{"compound": "tetragonal Ba2Pt4Ga3Al", "space_group": "P-4m2, #115", "method": "r2SCAN", "remark": "elastically unstable", "elastic constant C11 [GPa]": 127, "elastic constant C12 [GPa]": 61.9, "elastic constant C13 [GPa]": 76.4, "elastic constant C33 [GPa]": 101, "elastic constant C44 [GPa]": 37.0, "elastic constant C66 [GPa]": -3.9}
{"compound": "tetragonal Sr2RhTaO6", "space_group": "I4/m, #87", "system": "Ti_Ta center, in the growth limit that most favours this defect", "method": "r²SCAN with HSE06 band edges", "remark": "further charges may be stable", "energy of formation for net charge 0 with the electron chemical potential at the VBM [eV]": 0.58, "energy of formation for net charge -1 with the electron chemical potential at the VBM [eV]": 1.02}
{"compound": "rhombohedral CoGe(BO3)2", "space_group": "R-3, #148", "system": "temp. 600 K", "method": "r²SCAN+U", "lattice contribution to the thermal conductivity [W/m-K]": 9.0, "phonon thermal conductivity of the isotopically pure crystal [W/m-K]": 9.2, "lattice thermal conductivity of a polycrystal with 100 nm grains [W/m-K]": 6.8, "thermal diffusivity of the lattice [mm²/s]": 2.3, "CV [MJ/(m³ K)]": 3.96, "specific-heat-weighted anharmonic phonon linewidth in percent of frequency": 1.9}
{"compound": "tetragonal Nb4W5", "space_group": "I4/mmm, #139", "method": "r2SCAN", "spectral extent of optical hyperbolicity [eV]": 0.00, "average imaginary part of the interband relative permittivity (800–2500 nm)": 40}
{"compound": "C19H12ClF3O3", "space_group": "P-1", "method": "r²SCAN+rVV10", "average Bader charge of C [e]": 0.21, "average Bader charge of O [e]": -1.18, "average Bader charge of Cl [e]": -0.25, "average Bader charge of F [e]": -0.68}
{"compound": "MgGa2Se2S2", "space_group": "R-3m", "system": "Ga vacancy", "method": "r²SCAN+rVV10 with HSE06 band edges", "remark": "further charges may be stable", "zero-phonon transition energy for hole capture by the q = 0 defect [eV]": 1.40, "relaxation energy for hole capture in charge state 0 [eV]": 1.39}
{"compound": "Ba2V4Te3O18", "space_group": "C2/c", "method": "PBE+U", "E_f [eV/atom]": -2.27}
{"compound": "KAgHgS2", "space_group": "C2/m", "system": "-3% biaxial strain in the (010) plane", "method": "HSE06", "calculated Eg (direct) [eV]": 1.238, "E_strain [meV per atom]": 5.414, "average in-plane stress (σxx + σyy)/2 (tensile > 0) [GPa]": -1.085}
{"compound": "monoclinic TiTe3", "space_group": "P21/m, #11", "system": "(1 0 0) slab", "method": "r²SCAN+D4", "E_surf [J m⁻²]": 0.21}
{"compound": "orthorhombic NaCuCo2F8", "space_group": "Cmmm, #65", "method": "r²SCAN+U", "size of the Cu NMR quadrupolar coupling CQ [MHz]": 33.5, "max. NQR freq. (Cu) [MHz]": 17.0, "cobalt electric field gradient (Vzz) [×10²¹ V/m²]": -9.48, "EFG asymmetry (Co)": 0.80, "size of the Co NMR quadrupolar coupling CQ [MHz]": 96.3, "max. NQR freq. (Co) [MHz]": 19.2}
{"compound": "Bi2FeGaO6", "space_group": "Cm", "method": "r²SCAN+U shifted to the HSE06 gap", "zero-frequency electronic refractive index": 2.29, "clamped-ion dielectric permittivity ε(∞)": 5.22, "index of refraction n for 589 nm light": 2.38, "zero-frequency electronic birefringence Δn(0)": 0.121, "birefringence Δn at 589 nm": 0.140, "νd": 17}
{"compound": "C2221 Y3TaO7(100) on F-43m SiC(110)", "method": "r²SCAN+rVV10 with HSE06 band edges", "band offset VBM(film) − VBM(substrate) [eV]": -1.83, "band offset CBM(film) − CBM(substrate) [eV]": 1.01}
{"compound": "cubic LaAu3Sc4O12", "space_group": "Im-3, #204", "method": "GW (G0W0 from r²SCAN)", "calculated electronic band gap [eV]": 3.78}
{"compound": "MgCd4S5", "space_group": "I-4", "system": "F on S's site, site 8g at 0.1 0.81 0.76", "method": "r²SCAN+rVV10 with HSE06 band edges", "remark": "further charges may be stable", "(-/+) CTL above the VBM [eV]": 2.16, "(-/+) CTL below the CBM [eV]": 0.43}
{"compound": "rhombohedral CuFeF6", "space_group": "R-3, #148", "method": "r²SCAN+U", "hull distance [meV per atom]": 0.0, "volumetric mass density [g/cm³]": 4.07}
{"compound": "tetragonal SrMg2Ni2", "space_group": "I4/mmm, #139", "method": "r2SCAN", "interband part of Im ε(ω) at a photon energy of 3 eV": 9.1, "interband part of Im ε(ω) at a photon energy of 5 eV": 2.0}
{"compound": "C12H14BiBr5N2", "space_group": "P21", "method": "r²SCAN+rVV10", "average electron effective mass [m₀]": 4.10}
{"compound": "FeTeCl7", "space_group": "P1", "method": "r²SCAN+U+rVV10", "magnitude of the Fe spin magnetic moment with spin-orbit coupling [μB]": 3.86}
{"compound": "tetragonal Mo2N", "space_group": "I41/amd, #141", "method": "r2SCAN", "shortest Mo–N bond length [angstrom]": 2.09}
{"compound": "tetragonal LaFe2Al2B", "space_group": "P4/mmm, #123", "method": "r²SCAN + SOC", "MCA constant [MJ/m³]": 0.62}
{"compound": "trigonal Y2Pt4PbGa", "space_group": "P312, #149", "method": "r2SCAN", "volumetric mass density [g/cm³]": 12.89, "avg. NN distance rNN [angstrom]": 2.715, "cell parameter a [angstrom]": 7.804, "unit-cell parameter c [angstrom]": 9.048}
{"compound": "monoclinic TiNbO3N", "space_group": "P21, #4", "method": "r2SCAN", "E_f [eV/atom]": -2.60}
{"compound": "monoclinic Lu3ScC2Cl4", "space_group": "Pm, #6", "method": "HSE06+D3(BJ)", "bulk elastic modulus [GPa]": 52}
{"compound": "Ca2TaNbN4", "space_group": "P2/m", "method": "r2SCAN", "unscreened Drude plasma frequency ħω_p [eV]": 4.83, "lowest of the three principal unscreened plasma energies [eV]": 3.59, "energy of the lowest-lying plasmon [eV]": 1.85, "width of the transparency window above the plasmon [eV]": 0.00, "fraction of incident sunlight absorbed by an opaque specimen [%]": 54, "luminous transmittance of a 10 nm thick film [%]": 59}
{"compound": "monoclinic Li3Zn2SbO6", "space_group": "C2/m, #12", "system": "conduction electrons", "method": "r²SCAN + SOC", "Seebeck coefficient at 900 K and a carrier concentration of 1e+18 cm⁻³ [uV/K]": -529, "Seebeck coefficient at 900 K and a carrier concentration of 1e+19 cm⁻³ [uV/K]": -333, "Seebeck coefficient at 900 K and a carrier concentration of 1e+20 cm⁻³ [uV/K]": -152}
{"compound": "kagome FeSn", "space_group": "P6/mmm, #191", "method": "r2SCAN", "bulk elastic modulus [GPa]": 95}
{"compound": "Cd3SeTe2", "space_group": "I-4m2", "method": "PBEsol", "V/N [Å³ per atom]": 32.1}
{"compound": "trigonal La2Pd3AuSn2", "space_group": "P3m1, #156", "system": "(10-10) slab, top layer half a plane of Sn, then LaPdAu", "method": "r2SCAN", "vacuum work function [eV]": 4.13}
{"compound": "monoclinic CsGaCr2O8", "space_group": "C2/m, #12", "method": "r2SCAN", "effective mass of electrons along the crystallographic b axis [m₀]": 2.6, "conduction-band effective mass along a [m₀]": 3.6}
{"compound": "rhombohedral CdZnSe2", "space_group": "R3m, #160", "system": "Se_Zn center", "method": "DD-RSH-CAM", "(2-/-) CTL above the VBM [eV]": 1.86, "(2-/-) CTL below the CBM [eV]": 0.39}
{"compound": "HfLaSiOx glass (Hf:La:Si = 56:37:7)", "method": "r²SCAN with HSE06's shift", "remark": "a learned potential made the glass", "calculated optical band gap Eg from the Tauc plot [eV]": 5.519, "real part of the refractive index at 633 nm": 2.034}
{"compound": "monoclinic Ag2Ga2SeS3", "space_group": "C2, #5", "system": "Va_Ag center", "method": "r²SCAN with HSE06 band edges", "(-/0) CTL above the VBM [eV]": 0.08, "(-/0) CTL below the CBM [eV]": 1.95}